{"compound": "Al2Pt3Sr", "space_group": "#191", "method": "PBEsol + spin-orbit coupling", "electron-phonon resistivity at 300 K [micro-ohm cm]": 13}
{"compound": "La2MgO6Pt", "space_group": "#14", "method": "r2SCAN", "44 component of the elastic stiffness tensor in Voigt notation [GPa]": 75.8, "55 component of the elastic stiffness tensor in Voigt notation [GPa]": 66.5, "66 component of the elastic stiffness tensor in Voigt notation [GPa]": 90.6, "15 component of the elastic stiffness tensor in Voigt notation [GPa]": -8.9, "25 component of the elastic stiffness tensor in Voigt notation [GPa]": -7.6, "35 component of the elastic stiffness tensor in Voigt notation [GPa]": 10.2}
{"compound": "AlFePd6", "space_group": "#65", "method": "r2SCAN + spin-orbit coupling", "spin magnetization μ₀M [T]": 0.43}
{"compound": "Au2Sn3Y2", "space_group": "#63", "method": "r2SCAN", "nearest-neighbour Au–Sn distance [Å]": 2.84, "nearest-neighbour Y–Au distance [Å]": 3.04, "nearest-neighbour Y–Sn distance [Å]": 3.19}
{"compound": "Ca2HfO6Sn", "space_group": "#14", "system": "CB electrons", "method": "r2SCAN + spin-orbit coupling", "peak thermoelectric power factor per relaxation time at 300 K [×10¹⁰ W/(m K² s)]": 11, "peak thermoelectric power factor per relaxation time at 600 K [×10¹⁰ W/(m K² s)]": 32, "peak thermoelectric power factor per relaxation time at 900 K [×10¹⁰ W/(m K² s)]": 55}
{"compound": "CaH2P2O7", "space_group": "C2/c", "system": "electrons", "method": "r2SCAN + spin-orbit coupling", "S at carrier concentration 1e+18 cm⁻³ and T = 300 K [μV/K]": -411, "S at carrier concentration 1e+19 cm⁻³ and T = 300 K [μV/K]": -220, "S at carrier concentration 1e+20 cm⁻³ and T = 300 K [μV/K]": -72}
{"compound": "C2ReTb2", "space_group": "#62", "method": "r2SCAN", "formation enthalpy [eV atom⁻¹]": -0.6}
{"compound": "Cu2IrO6", "space_group": "#58", "method": "r2SCAN", "bulk modulus B0 [GPa]": 116}